{"compound": "Zr10Rh9CuSn2Bi8", "space_group": "P-4", "method": "r2SCAN", "formation enthalpy [eV/atom]": -0.80}
{"compound": "RbZn13", "space_group": "Fm-3c", "method": "r2SCAN", "σ_abs/V for a small spherical nanoparticle in water at λ = 400–700 nm [μm²/μm³]": 8.6, "σ_abs/V for a small spherical nanoparticle in water at λ = 700–1350 nm [μm²/μm³]": 2.3}
{"compound": "β-Ga2Se3", "space_group": "Cc", "system": "+5.4% shear strain between [100] and [010]", "lab value": "unstrained Ga2Se3 (β, Cc): band gap 1.96 eV (300 K, indirect, electroabsorption)", "method": "sX-LDA", "calculated E_gap [eV]": 1.73}
{"compound": "Mg6AgIn2", "space_group": "P-62m", "method": "r2SCAN", "remark": "metallic, and in good metals electrons carry most of the heat", "B/G": 2.30, "longitudinal sound velocity [km s⁻¹]": 4.32, "transverse wave speed cT [km s⁻¹]": 2.27, "Debye-averaged speed of sound [km s⁻¹]": 2.54, "Debye temperature TD [K]": 271, "κL,min [W/(m K)]": 0.64}
{"compound": "MnRuIr6", "space_group": "P-6m2", "method": "r2SCAN with spin–orbit coupling", "orbital magnetic moment of manganese with spins along c [μ_B]": 0.088, "orbital magnetic moment of ruthenium with spins along c [μ_B]": -0.001, "orbital magnetic moment of manganese with spins along [210] [μ_B]": 0.078, "orbital magnetic moment of ruthenium with spins along [210] [μ_B]": 0.009}
{"compound": "Y5Co2O12", "space_group": "P1", "method": "r2SCAN+U and HSE06", "electronic contribution to the dielectric constant": 5.44, "ionic permittivity": 10.6, "optical refractive index": 2.33, "optical birefringence": 0.515, "reflectivity below the band gap": 0.160, "αel [Å³ per formula unit]": 33.7}
{"compound": "BaZr2F10", "space_group": "C2/c", "system": "p-type transport", "method": "r2SCAN with spin–orbit coupling", "remark": "The holes are so heavy that they may hop rather than move in bands, which the calculation assumes", "S at carrier concentration 1e+18 cm⁻³ and T = 600 K [μV/K]": 847, "S at carrier concentration 1e+19 cm⁻³ and T = 600 K [μV/K]": 649, "S at carrier concentration 1e+20 cm⁻³ and T = 600 K [μV/K]": 451, "S at carrier concentration 1e+21 cm⁻³ and T = 600 K [μV/K]": 254}
{"compound": "Fd-3m Si(111) on Fm-3m CaF2(111), fit 3", "lab value": "the interface of CaF2 with Si: conduction band offset 2.8 eV (in size, (111) face, average value, photoemission)", "method": "r2SCAN+rVV10 with HSE06 band edges", "VBO (Si relative to CaF2) [eV]": 5.84, "CBO (Si relative to CaF2) [eV]": -2.53}
{"compound": "TiGe", "space_group": "Pnma", "system": "without spin polarization", "lab value": "TiGe (orthorhombic, Pmm2): density 5.86 g/cm³", "method": "r2SCAN", "mass density [g/cm³]": 6.28, "energy of cohesion [eV/atom]": 4.91, "electronic density of states at the Fermi level N(EF) [per eV per atom]": 0.217}
{"compound": "Cs2TlCeF6", "space_group": "Fm-3m", "method": "r2SCAN+U shifted to the HSE06 gap", "direct optical absorption onset E_onset at 10 μm⁻¹ [eV]": 6.81, "absorption coefficient at 589 nm from direct transitions [per μm]": 0.00, "theoretical maximum power conversion efficiency of a 0.5 μm thick solar cell from direct absorption [%]": 0.0}
{"compound": "Sc4PAsBi2", "space_group": "P2/m", "method": "MACE-MPA-0 (machine-learned potential)", "formation enthalpy [eV/atom]": -1.04}
{"compound": "KAuH2", "space_group": "R-3m", "method": "RPA@r2SCAN", "formation enthalpy [eV/atom]": -0.20}
{"compound": "SrZr3N4", "space_group": "R-3m", "method": "r2SCAN", "lightness (L*)": 66, "CIELAB a*": 32, "CIELAB b*": 39, "C* (CIELAB color)": 51}
{"compound": "Mg2CoV2O8", "space_group": "Cmce", "method": "r2SCAN+U", "cv at 298 K [J g⁻¹ K⁻¹]": 0.696}
{"compound": "zinc-blende aluminium arsenide", "system": "C_As–Te_As", "method": "HSE06", "complex binding energy for C_As[−] + Te_As[+] → (C_As–Te_As)[0] (positive means attraction) [eV]": 0.42}
{"compound": "film of RbIO3(11-20) on WSe2(0001)", "method": "r2SCAN+rVV10", "work of separation [J/m²]": 0.256, "d_min (film–substrate) [Å]": 2.98, "dipole-induced potential shift at the interface [eV]": 0.0939}
{"compound": "AgSnSbS4", "space_group": "Imma", "system": "electron carriers", "method": "r2SCAN with spin–orbit coupling", "remark": "The undoped crystal's own electrons and holes change the coefficient by 10 μV/K or more up to 10¹⁹ per cm³ at 300 K, up to 10²⁰ at 600 K and up to 10²⁰ at 900 K, and the second set's often at heavier doping and lower temperature too. Those values hang on the gap, and on giving electrons and holes the same relaxation time. r2SCAN usually makes a gap too narrow. HSE06 gives these bands a gap of 0.43 eV", "S at carrier concentration 1e+18 cm⁻³ and T = 300 K [μV/K]": -65, "S at carrier concentration 1e+19 cm⁻³ and T = 300 K [μV/K]": -113, "S at carrier concentration 1e+20 cm⁻³ and T = 300 K [μV/K]": -75}
{"compound": "C15H13F", "space_group": "Cc", "system": "self-trapped hole (STH)", "method": "r2SCAN+rVV10", "polaron self-trapping energy [eV]": 0.14, "level energy relative to the VBM (E − E_VBM) [eV]": 0.32, "structural distortion energy ΔE_dist [eV]": 0.18}
{"compound": "LaAgTa2O7", "space_group": "I-4m2", "method": "r2SCAN", "Raman shift Δν̃ of the most intense peak [cm⁻¹]": 906, "area % of the strongest Raman peak": 38, "Raman scattering efficiency S of the strongest mode [×10⁻⁹ per cm per sr]": 590, "total Raman efficiency S_tot [×10⁻⁹ per cm per sr]": 1600, "Tr(ε∞)/3": 4.34}
{"compound": "Au4Ag", "space_group": "I4/mmm", "method": "HSE06", "V/N [Å3/atom]": 17.6}
{"compound": "a-Mg14.29Al28.57O57.14", "system": "V_O, arithmetic mean over sites", "method": "r2SCAN", "remark": "the same calculation in HSE06 failed its lab check; a learned potential made the glass", "transition level ε(2+/+) measured from the VBM [eV]": 3.00, "transition level ε(+/0) measured from the VBM [eV]": 2.55, "transition level ε(0/−) measured from the VBM [eV]": 4.54, "transition level ε(−/2−) measured from the VBM [eV]": 4.28, "transition level ε(2+/0) measured from the VBM [eV]": 2.78, "transition level ε(0/2−) measured from the VBM [eV]": 4.41}
{"compound": "La3Pt2ZnIn3", "space_group": "P-62m", "method": "r2SCAN", "3d-projected electron count per Zn site in the occupied bands": 9.9, "Zn 3d-band center vs. EF (occupied states) [eV]": -7.57, "5s-projected electron count per In site in the occupied bands": 1.2, "In 5s-band center vs. EF (occupied states) [eV]": -5.51, "5p-projected electron count per In site in the occupied bands": 2.2, "In 5p-band center vs. EF (occupied states) [eV]": -2.33}
{"compound": "SrIrGe3", "space_group": "I4mm", "method": "N12", "density of electronic states g(E) within roughly 0.2 eV on either side of the Fermi level [states/eV per atom]": 0.337}
{"compound": "BaSrZn2Sn2", "space_group": "P-3m1", "system": "(0001) slab, terminated by half a plane of Sr, with ZnSn beneath", "method": "r2SCAN", "work function Φ [eV]": 1.64}